Simulation summary

Within r²SCAN+rVV10, TlTcH2Br8 (space group C2/m) is found to have an energy above hull of 25 meV/atom, a cohesive energy of 2.62 eV/atom, a density of 4.78 g/cm³ and a formation energy with spin-orbit coupling of -0.478 eV/atom.
triclinic RbTiI₃ (space group P1, triclinic) was studied in r²SCAN+U+rVV10, where its energy above hull equals 0.0 meV/atom, its density equals 4.38 g/cm³ and its formation energy with spin-orbit coupling equals -1.283 eV/atom.
Within r²SCAN, RuP3O9 (space group C2/c) is found to have an energy above hull of 16 meV/atom, a cohesive energy of 5.23 eV/atom and a density of 3.46 g/cm³.
Within r²SCAN, rhombohedral Na₄H₃Cl (space group R3̄m, rhombohedral) is found to have an energy above hull of 33 meV/atom, a cohesive energy of 2.28 eV/atom and a density of 1.67 g/cm³.